| Compound | Theory | Remark | Result |
|---|---|---|---|
| interface between Tl and Ge(100) | r2SCAN with HSE06 band edges | - | Schottky barrier to the conduction band 0.71 eV; Schottky barrier to the valence band -0.05 eV |
| interface between CuAl2 and GaAs(110) | r2SCAN with HSE06 band edges | this method failed its lab check | Schottky barrier to the conduction band 0.63 eV; Schottky barrier to the valence band 0.60 eV |
| InSb/a-Al2Mg2O5 interface | r2SCAN with hybrid band edges | a learned potential made the glass; this method failed its lab check | CBO (Al2Mg2O5 relative to InSb) 3.139 eV; VBO (hole barrier) 3.437 eV |
| Ag2F(10-10) [P-3m1] deposited on CaGeN2(101) [I-42d] | r2SCAN+rVV10 with HSE06 band edges | this method failed a lab check: a barrier's change between two metals on one substrate | Schottky barrier to the conduction band 3.38 eV; Schottky barrier to the valence band 0.63 eV |
| Cr(100) [Im-3m] deposited on Y2O3(110) [Ia-3] | r2SCAN+rVV10 with HSE06 band edges | this method failed a lab check: a barrier's change between two metals on one substrate | Schottky barrier to the conduction band 1.00 eV; Schottky barrier to the valence band 4.68 eV |
| RhPb on 4H-SiC(0001) | r2SCAN with HSE06 band edges | this method failed its lab check | Schottky barrier to the conduction band 0.86 eV; Schottky barrier to the valence band 2.27 eV |
| P4/nmm HfSiS(001) on R-3 ZnTiO3(10-14) | r2SCAN+rVV10 with HSE06 band edges | this method failed a lab check: a barrier's change between two metals on one substrate | Schottky barrier to the conduction band 0.980 eV; Schottky barrier to the valence band 3.78 eV |
| Fm-3m NbN(100) on P63mc ZnO(10-10) | r2SCAN+rVV10 with HSE06 band edges | this method failed a lab check: a barrier's change between two metals on one substrate | Schottky barrier to the conduction band -0.220 eV; Schottky barrier to the valence band 2.74 eV |